Calculated properties

Ag2 Cs1 Sb1 in R-3m by r2SCAN+rVV10 => nearest neighbours (Ag–Sb) 2.83 Å, nearest neighbours (Cs–Ag) 3.53 Å